Computed values

Crystal  Space group  Case  Functional  Surface IP [eV]
MnV2O5  Cmcm  (010) surface  DFT-r2SCAN  5.68